mercury zinc telluride (Hg2ZnTe3) in Imm2 was studied in DFT-HSE06, where its volume of the unit cell equals 396.6 Å³ and its number of formula units Z equals 2.
Cu3TiTe3I in R3m was studied in r²SCAN+rVV10, where its volume of the unit cell (hexagonal axes) equals 626.9 Å³, its number of formula units Z equals 3 and its volume per atom equals 26.12 Å³.
francium rhodium fluoride (FrRhF6) in R-3 was studied in DFT-HSE06, where its volume of the unit cell (hexagonal axes) equals 487.5 Å³ and its number of atoms in the cell equals 24.
Within DFT (LDA), ScTaO4 in Cmmm is found to have a volume of the unit cell of 138.8 Å³ and a number of atoms in the cell of 12.
Within PET-OMat-S (machine-learned potential), Al2Cu in P2/m is found to have a volume of the unit cell of 86.99 Å³ and a number of formula units Z of 2.
Pd2Te3 in R-3m was studied in r²SCAN+rVV10, where its volume of the unit cell (hexagonal axes) equals 708.1 Å³ and its number of formula units Z equals 6.
Within SCAN, L12 ScGa3 in Pm-3m is found to have a volume of the unit cell (Z = 1) of 67.46 Å³.
V2W2BC3 in Cm was studied in PET-OMAD-S (machine-learned potential), where its volume of the unit cell equals 149.1 Å³ and its number of formula units Z equals 2.
Within GFN1-xTB (tight binding), NbMoS2Se2 in P3m1 is found to have a volume of the unit cell of 105.9 Å³ and a number of atoms in the cell of 6.
Within r²SCAN+rVV10, CdPoO3 in R-3 is found to have a volume of the unit cell (hexagonal axes, Z = 6) of 451.2 Å³.
Al3BP4 in Cm was studied in DFT-r2SCAN, where its volume of the unit cell (16 atoms) equals 290.9 Å³.
Li2CdSiSe4 in I-42m was studied in HSEsol, where its volume of the unit cell (16 atoms) equals 371.1 Å³.